[DFT (r2SCAN)] Ni2In-type FeMnGe: magnetic moment = 5.70 μB per formula unit
[DFT (r2SCAN)] Na4NiO4 (C2/m) (remark: another spin order may be lower): total magnetic moment = 2.00 μB/formula unit
[DFT (r2SCAN)] triclinic B₂S₃ (P1, no. 1): total magnetic moment per formula unit = 0.00 μB
[r2SCAN+rVV10] tetragonal ZnAgBSe₃ (I4̄, no. 82): net magnetic moment per formula unit = 0.00 μB
[rVV10] VMoSTe3 (P3m1) (remark: another spin order may be lower): total spin moment = 0.92 μB per formula unit
[hybrid DFT (HSE06)] Fe16InGa (C2/m) (remark: another spin order may be lower): magnetic moment = 44.02 μB per formula unit
[r2SCAN+rVV10] tetragonal Fe₂V₃ (P4/mmm, no. 123) (remark: doubtful): total spin moment = 1.31 μB/formula unit
[DFT (r2SCAN)] orthorhombic Rh₃ScBa₂ (Immm, no. 71): total spin moment = 0.00 μB per formula unit
[DFT (PBEsol)] cubic Cu₄P₆N₁₂O (I4̄3m, no. 217) (remark: another spin order may be lower): total spin moment = 3.84 μB/formula unit
[BLYP] tetragonal NiCuCa₂O₆ (P4/mmm, no. 123) (remark: another spin order may be lower): total spin moment per formula unit = 1.23 μB
[HSEsol] orthorhombic CdRbAs (Cmcm, no. 63): magnetic moment per formula unit = 0.00 μB
[r2SCAN+rVV10] tetragonal Al₂Ge₂TeO₁₀ (P4₂/mnm, no. 136): net moment = 0.00 μB/formula unit
[DFT (r2SCAN)] rhombohedral Ir₃Co₂ (R3̄m, no. 166): total magnetic moment = 0.00 μB/formula unit
[DFT (PBE)] orthorhombic MnCoAs₂ (Pmn2₁, no. 31) (remark: another spin order may be lower): net moment per formula unit = 1.18 μB
[r2SCAN+U] monoclinic PaNi₂Tl₃O₆ (C2/m, no. 12): total magnetic moment = 0.00 μB/formula unit
[r2SCAN+rVV10] trigonal Tl₃Ge₃S₂ (P3̄m1, no. 164): total spin moment per formula unit = 0.00 μB
[r2SCAN+D4] triclinic PtO₅S (P1̄, no. 2): net moment per formula unit = 0.00 μB
[DFT (PBE)] C15 Fe₂Sc: magnetic moment = 2.72 μB per formula unit
[DFT (PBE)] rhombohedral PdFe₄ (R3̄m, no. 166): magnetic moment = 11.21 μB per formula unit
[DFT (r2SCAN)] orthorhombic CdMgSi (Pnma, no. 62): net moment per formula unit = 0.00 μB
[PBE+U] rhombohedral FeLi₂Na₃F₈ (R3̄m, no. 166) (remark: another spin order may be lower): total magnetic moment = 5.00 μB per formula unit
[DFT (r2SCAN)] rhombohedral Rh₃Ru₂ (R3̄m, no. 166): total spin moment = 0.00 μB/formula unit
[r2SCAN+rVV10] tetragonal BeZn₂HgTe₄ (P4̄2m, no. 111): net magnetic moment = 0.00 μB/formula unit
[r2SCAN+rVV10] trigonal BaLiHTe (P3m1, no. 156): net magnetic moment per formula unit = 0.00 μB